First-principles data

Formula & Symmetry & System & Functional & Harmonic heat capacity at 298 K by a learned potential [J/(mol K)] & experiment \\
\hline
Al4Ag8La & #140 & element: La & a learned potential, harmonic, at constant volume, without any electrons' part, on a structure that the potential relaxed and DFT didn't & 308 & - \\
TiGeF6 & Cc & - & a learned potential, harmonic, at constant volume, on a structure that the potential relaxed and DFT didn't & 164.8 & - \\
GaScTe2Se & #62 & - & PET-MAD, harmonic, at constant volume, on a structure that the potential relaxed and DFT didn't & 119.5 & - \\
Fe2SrNa2KP3O12 & #15 & - & a learned potential, harmonic, at constant volume, without any electrons' part, on a structure that the potential relaxed and DFT didn't & 374 & - \\
MgK6Si8 & #205 & - & a learned potential, harmonic, at constant volume, without any electrons' part, on a structure that the potential relaxed and DFT didn't & 344 & - \\
AlCdLa & #12 & - & a learned potential, harmonic, at constant volume, without any electrons' part, on a structure that the potential relaxed and DFT didn't & 71.4 & - \\
HgB2S2 & #164 & element: Hg & a learned potential, harmonic, at constant volume, without any electrons' part, on a structure that the potential relaxed and DFT didn't & 87.0 & - \\
Cu2InGaS4 & I-4 & - & a learned potential, harmonic, at constant volume, without any electrons' part, on a structure that the potential relaxed and DFT didn't & 180.0 & - \\
Ga2SbP & #122 & - & a learned potential, harmonic, at constant volume, without any electrons' part, on a structure that the potential relaxed and DFT didn't & 90.8 & - \\
Ag3PdGaO4 & P-1 & - & PET-MAD, harmonic, at constant volume, on a structure that the potential relaxed and DFT didn't & 184.5 & - \\
Mg5CBi2 & #63 & - & PET-MAD, harmonic, at constant volume, on a structure that the potential relaxed and DFT didn't & 179.2 & - \\
ZrSi3 & Pmma & - & PET-MAD, harmonic, at constant volume, on a structure that the potential relaxed and DFT didn't & 85.6 & - \\
BaGa5Si3 & P21/m & - & a learned potential, harmonic, at constant volume, without any electrons' part, on a structure that the potential relaxed and DFT didn't & 203.4 & - \\
Pt7NiSi4 & #215 & - & a learned potential, harmonic, at constant volume, without any electrons' part, on a structure that the potential relaxed and DFT didn't & 271 & - \\
OsSiTe & #31 & element: Te & a learned potential, harmonic, at constant volume, on a structure that the potential relaxed and DFT didn't & 67.5 & - \\
Sm2NiO4 & P42/ncm & element: O & a learned potential, harmonic, at constant volume, without any electrons' part, on a structure that the potential relaxed and DFT didn't & 144.2 & - \\
Ta2ZrS6 & #162 & - & a learned potential, harmonic, at constant volume, without any electrons' part, on a structure that the potential relaxed and DFT didn't & 199.8 & - \\
InZn3N3 & #160 & - & PET-MAD, harmonic, at constant volume, on a structure that the potential relaxed and DFT didn't & 142.8 & - \\
V2PdMgO6 & #12 & - & PET-MAD, harmonic, at constant volume, on a structure that the potential relaxed and DFT didn't & 187 & - \\
SrGeO3 (strontium metagermanate) & #2 & - & a learned potential, harmonic, at constant volume, without any electrons' part, on a structure that the potential relaxed and DFT didn't & 95.0 & - \\
CaSO4 (anhydrous calcium sulfate) & #14 & - & a learned potential, harmonic, at constant volume, without any electrons' part, on a structure that the potential relaxed and DFT didn't & 97.2 & CaSO4 (Cmcm): heat capacity = 99.7 J/(mol K) (298.15 K) \\
RuSnPd2Te6 & #10 & - & PET-MAD, harmonic, at constant volume, on a structure that the potential relaxed and DFT didn't & 241 & - \\
Ga2WN4 & I-42d & - & PET-MAD, harmonic, at constant volume, on a structure that the potential relaxed and DFT didn't & 121.8 & - \\
As2Se3 (diarsenic triselenide) & #12 & - & a learned potential, harmonic, at constant volume, without any electrons' part, on a structure that the potential relaxed and DFT didn't & 119.5 & As2Se3 (monoclinic, P21/c): heat capacity = 121.4 J/(mol K) (298.15 K) \\
InAg2Ge & #11 & - & PET-MAD, harmonic, at constant volume, on a structure that the potential relaxed and DFT didn't & 96.4 & - \\
Sc3SeS2 & P63/mmc & - & a learned potential, harmonic, at constant volume, without any electrons' part, on a structure that the potential relaxed and DFT didn't & 135.0 & - \\
Ba2Fe2O5 & Imma & - & a learned potential, harmonic, at constant volume, without any electrons' part, on a structure that the potential relaxed and DFT didn't & 187.2 & - \\
ZrNiMgO4 & #3 & - & PET-OMat, harmonic, at constant volume, on a structure that the potential relaxed and DFT didn't & 137.9 & - \\
Ba3P4 & #43 & - & a learned potential, harmonic, at constant volume, without any electrons' part, on a structure that the potential relaxed and DFT didn't & 163.1 & - \\
CuGaO2 (copper(I) gallium oxide) & #166 & - & a learned potential, harmonic, at constant volume, without any electrons' part, on a structure that the potential relaxed and DFT didn't & 75.6 & - \\
Zr2CrAg & P4/nmm & - & PET-OMat, harmonic, at constant volume, on a structure that the potential relaxed and DFT didn't & 94.8 & - \\
Ga24Zn24PO24N23 & #8 & - & a learned potential, harmonic, at constant volume, without any electrons' part, on a structure that the potential relaxed and DFT didn't & 1795 & - \\